First-principles data

formula, space group, theory, r2SCAN electron mean free path at 300 K [nm]
Ti3NH4, R-3m, "phonons alone in r2SCAN, at 300 K", 6.6